First-principles data

Calculations on LuAuO2 [R-3m] with MACE-MPA-0 (machine-learned potential) yield a conventional cell volume (hexagonal axes, 12 atoms) of 189.2 Å³.
With DFT-r2SCAN, we obtain for LiSrYF6 [P3] a conventional cell volume (Z = 1) of 110.6 Å³.
With SevenNet-l3i5 (machine-learned potential), we obtain for Co2Cu3In5 [P3m1] (remark: doubtful: it relaxed to a cell whose proportions differ from the given one's by over 8%) a conventional cell volume (Z = 1) of 185.0 Å³.
Calculations on NiPd2Zn [P4/mmm] with DFT-r2SCAN yield a conventional cell volume of 53.48 Å³ and a number of atoms in the cell of 4.
Calculations on hexagonal MoTe2 with r2SCAN+rVV10 yield a conventional cell volume (Z = 2) of 157.9 Å³.
Calculations on MgCd2S3 [Imm2] with PET-OMAD-S (machine-learned potential) yield a conventional cell volume of 287.5 Å³ and a number of formula units Z of 2.
With DFT-r2SCAN, we obtain for Ni3Pt3Ge2Si [P-62m] a conventional cell volume of 119.2 Å³ and a number of atoms in the cell of 9.
Calculations on Ca4H7F [P-43m] with DFT-PBEsol yield a conventional cell volume (Z = 1) of 155.7 Å³.
Calculations on Sr2BiBr [R-3m] with HISS yield a conventional cell volume (hexagonal axes, Z = 3) of 456.7 Å³ and a volume per atom of 38.06 Å³.
Calculations on Ta2CrCo [P4/mmm] with OFR2 yield a conventional cell volume of 56.36 Å³ and a number of atoms in the cell of 4.
Calculations on NiGa2Al6 [P-62m] with r2SCAN-L yield a conventional cell volume (9 atoms) of 142.3 Å³.
With DFT-PBEsol, we obtain for InB3Sb4 [Cm] a conventional cell volume of 340.9 Å³ and a number of formula units Z of 2.
Calculations on NaLi8NSe3 [Pm-3m] with DFT-r2SCAN yield a conventional cell volume of 194.6 Å³ and a number of formula units Z of 1.
Calculations on BeCdO2 [P-4m2] with SevenNet-l3i5 (machine-learned potential) yield a conventional cell volume of 44.66 Å³, a number of formula units Z of 1 and a volume per atom of 11.16 Å³.
With PET-OMAD-S (machine-learned potential), we obtain for C15 ZrCr2 [Fd-3m] a conventional cell volume (Z = 8) of 350.2 Å³ and a volume per atom of 14.59 Å³.
Calculations on As2Sb2S3Te3 [Cm] with DFT (LDA) yield a conventional cell volume of 504.8 Å³ and a number of formula units Z of 2.
Calculations on Pb2TeI2 [R-3m] with rVV10 yield a conventional cell volume (hexagonal axes) of 599.6 Å³ and a number of atoms in the cell of 15.
Calculations on Na2CsNbO4 [I-42m] with MACE-MPA-0 (machine-learned potential) yield a conventional cell volume of 302.6 Å³, a number of formula units Z of 2 and a volume per atom of 18.91 Å³.
With DFT (LDA), we obtain for 4H-ZnS a conventional cell volume of 152.3 Å³ and a number of formula units Z of 4.
With DFT (LDA), we obtain for TiNi3 [Pmmn] a conventional cell volume (8 atoms) of 87.77 Å³.
Calculations on MgCdZn2S4 [Pm] with PBE+SOC yield a conventional cell volume of 181.4 Å³, a number of formula units Z of 1 and a volume per atom of 22.68 Å³.
With PET-MAD-S 1.6 (machine-learned potential), we obtain for TiAgF6 [Fm-3m] a conventional cell volume of 537.9 Å³ and a number of atoms in the cell of 32.
With DFT-PBEsol, we obtain for In3P2As [Pm] a conventional cell volume (12 atoms) of 315.6 Å³.
With PBE+U, we obtain for DyEu2Fe6Sn5 [Immm] a conventional cell volume (28 atoms) of 570.1 Å³.